Calculated properties

crystal & symmetry & functional & result \\
\hline
Cs₂TeOF₄ & Cmcm & DFT-r2SCAN & Bader volume averaged over Cs sites 35.2 Å^3; Bader volume averaged over Te sites 19.1 Å^3; Bader volume averaged over O sites 18.6 Å^3; Bader volume averaged over F sites 16.8 Å^3 \\
Sr₆MgW₄O₁₈ & P1 & r2SCAN+U & Bader volume averaged over Sr sites 17.1 Å^3; Bader volume averaged over Mg sites 5.0 Å^3; Bader volume averaged over W sites 9.7 Å^3; Bader volume averaged over O sites 15.1 Å^3 \\
YPd2Sn4 & Pnma & DFT-r2SCAN & Bader volume averaged over Y sites 17.1 Å^3; Bader volume averaged over Pd sites 21.3 Å^3; Bader volume averaged over Sn sites 24.1 Å^3 \\
α-AgSO4 & C2/c & DFT-r2SCAN & Bader volume averaged over Ag sites 17.1 Å^3; Bader volume averaged over S sites 3.5 Å^3; Bader volume averaged over O sites 14.5 Å^3 \\
Ba₂ZnBi₃ & Pmm2 & r2SCAN+rVV10 & Bader volume averaged over Ba sites 31.1 Å^3; Bader volume averaged over Zn sites 25.8 Å^3; Bader volume averaged over Bi sites 44.2 Å^3 \\
Y₄GeSeS₂ & P2/m & DFT-r2SCAN & Bader volume averaged over Y sites 15.7 Å^3; Bader volume averaged over Ge sites 33.1 Å^3; Bader volume averaged over Se sites 31.2 Å^3; Bader volume averaged over S sites 28.5 Å^3 \\
V₂OF₈ & P2/c & r2SCAN+rVV10 & Bader volume averaged over V sites 6.1 Å^3; Bader volume averaged over O sites 13.9 Å^3; Bader volume averaged over F sites 14.4 Å^3 \\
Co3RhAs4 & Pm & DFT-r2SCAN & Bader volume averaged over Co sites 10.7 Å^3; Bader volume averaged over Rh sites 15.1 Å^3; Bader volume averaged over As sites 16.0 Å^3 \\
L21 Ni₂FeAl & - & DFT-r2SCAN & Bader volume averaged over Ni sites 14.7 Å^3; Bader volume averaged over Fe sites 10.9 Å^3; Bader volume averaged over Al sites 6.0 Å^3 \\
Ba₂CuZnO₂Se₂ & P3m1 & DFT-r2SCAN & Bader volume averaged over Ba sites 26.1 Å^3; Bader volume averaged over Cu sites 14.9 Å^3; Bader volume averaged over Zn sites 14.5 Å^3; Bader volume averaged over O sites 16.9 Å^3; Bader volume averaged over Se sites 32.7 Å^3 \\
Rb₂Mg₃I₈ & C2/m & r2SCAN+rVV10 & Bader volume averaged over Rb sites 29.5 Å^3; Bader volume averaged over Mg sites 6.6 Å^3; Bader volume averaged over I sites 52.2 Å^3 \\
BaAg₂S₂ & I4/mmm & DFT-r2SCAN & Bader volume averaged over Ag sites 18.6 Å^3; Bader volume averaged over Ba sites 26.4 Å^3; Bader volume averaged over S sites 25.1 Å^3 \\
BaH2 & Pnma & DFT-r2SCAN & Bader volume averaged over Ba sites 27.7 Å^3; Bader volume averaged over H sites 13.9 Å^3 \\
kagome LuV₆Sn₆ & - & DFT-r2SCAN & Bader volume averaged over Lu sites 15.2 Å^3; Bader volume averaged over V sites 12.9 Å^3; Bader volume averaged over Sn sites 24.1 Å^3 \\
VO(PO₄) & P4₂/mbc & DFT-r2SCAN & Bader volume averaged over V sites 7.0 Å^3; Bader volume averaged over P sites 2.7 Å^3; Bader volume averaged over O sites 15.9 Å^3 \\
K₂AcSbTe₄ & P2/m & r2SCAN+rVV10 & Bader volume averaged over K sites 23.0 Å^3; Bader volume averaged over Ac sites 27.4 Å^3; Bader volume averaged over Sb sites 26.4 Å^3; Bader volume averaged over Te sites 51.4 Å^3 \\
Sr₃Se₂I₂ & C2/m & r2SCAN+rVV10 & Bader volume averaged over Sr sites 20.1 Å^3; Bader volume averaged over Se sites 45.0 Å^3; Bader volume averaged over I sites 54.9 Å^3 \\
BaNiP & P21/c & DFT-r2SCAN & Bader volume averaged over Ba sites 26.9 Å^3; Bader volume averaged over Ni sites 15.8 Å^3; Bader volume averaged over P sites 24.8 Å^3 \\
CoIrPt & I4mm & DFT-r2SCAN & Bader volume averaged over Co sites 9.6 Å^3; Bader volume averaged over Ir sites 15.3 Å^3; Bader volume averaged over Pt sites 15.8 Å^3 \\
BaMg2In & P4/nmm & DFT-r2SCAN & Bader volume averaged over Ba sites 32.1 Å^3; Bader volume averaged over Mg sites 22.9 Å^3; Bader volume averaged over In sites 53.8 Å^3 \\
Na₂NiFeF₇ weberite & - & r2SCAN+U & Bader volume averaged over Na sites 9.0 Å^3; Bader volume averaged over Ni sites 8.5 Å^3; Bader volume averaged over Fe sites 7.3 Å^3; Bader volume averaged over F sites 14.9 Å^3 \\
FeNi₃Pd₄ & C2/m & DFT-r2SCAN & Bader volume averaged over Fe sites 10.4 Å^3; Bader volume averaged over Ni sites 11.1 Å^3; Bader volume averaged over Pd sites 15.3 Å^3 \\
SrAgZn11 & C2/m & DFT-r2SCAN & Bader volume averaged over Sr sites 18.1 Å^3; Bader volume averaged over Ag sites 19.1 Å^3; Bader volume averaged over Zn sites 15.8 Å^3 \\
ScTiGe4 & Amm2 & DFT-r2SCAN & Bader volume averaged over Sc sites 11.1 Å^3; Bader volume averaged over Ti sites 10.9 Å^3; Bader volume averaged over Ge sites 20.3 Å^3 \\
Ba₄OF₆ & P6₃mc & DFT-r2SCAN & Bader volume averaged over Ba sites 25.2 Å^3; Bader volume averaged over O sites 14.7 Å^3; Bader volume averaged over F sites 16.8 Å^3 \\
Sc8FeGa3 & P63mc & DFT-r2SCAN & Bader volume averaged over Sc sites 13.4 Å^3; Bader volume averaged over Fe sites 32.4 Å^3; Bader volume averaged over Ga sites 34.1 Å^3 \\
Hg₂MnTe₃ & P3m1 & r2SCAN+rVV10 & Bader volume averaged over Hg sites 29.5 Å^3; Bader volume averaged over Mn sites 17.7 Å^3; Bader volume averaged over Te sites 41.2 Å^3 \\
K₂Ag₂ThTe₄ & C2/m & r2SCAN+rVV10 & Bader volume averaged over K sites 22.4 Å^3; Bader volume averaged over Ag sites 22.2 Å^3; Bader volume averaged over Th sites 23.6 Å^3; Bader volume averaged over Te sites 44.4 Å^3 \\
Ba₆IrCu₂ & Pnnm & DFT-r2SCAN & Bader volume averaged over Ba sites 45.7 Å^3; Bader volume averaged over Ir sites 45.5 Å^3; Bader volume averaged over Cu sites 46.4 Å^3 \\
SrCuSbTe₃ & P2₁/m & r2SCAN+rVV10 & Bader volume averaged over Sr sites 20.5 Å^3; Bader volume averaged over Cu sites 15.4 Å^3; Bader volume averaged over Sb sites 24.1 Å^3; Bader volume averaged over Te sites 40.9 Å^3 \\
AgAuSb₄ & P2₁/c & r2SCAN+rVV10 & Bader volume averaged over Ag sites 20.2 Å^3; Bader volume averaged over Au sites 23.8 Å^3; Bader volume averaged over Sb sites 26.8 Å^3 \\
Hf₂Pd₃Hg & P4mm & DFT-r2SCAN & Bader volume averaged over Hf sites 13.3 Å^3; Bader volume averaged over Pd sites 19.3 Å^3; Bader volume averaged over Hg sites 21.5 Å^3 \\